Within Boltzmann equation in r2SCAN, with Cd's mass set to 65.4, BiCdO3 in R3 (temperature: 300, mass of: Cd, mass: 65.4) is found to have a Tr(κ_ph)/3 at T = 300 K from the phonon Boltzmann equation at the r2SCAN level, with one atomic species assigned a different mass of 2.84 W m-1 K-1, a largest principal value of the r2SCAN BTE lattice thermal conductivity tensor at 300 K with the mass of one element artificially altered of 3.05 W m-1 K-1, a lattice thermal conductivity along the least conductive direction at 300 K (BTE, r2SCAN, one element's atomic mass modified) of 2.40 W m-1 K-1, a κ_L,max/κ_L,min at 300 K (r²SCAN, BTE, mass of one element modified) of 1.27, a r2SCAN BTE isotope-pure κ_ph at T = 300 K, averaged over directions, with one element assigned a different mass of 2.84 W m-1 K-1 and a r²SCAN BTE mode-averaged phonon linewidth normalized by frequency at 300 K with mass substitution on one element of 4.50 %.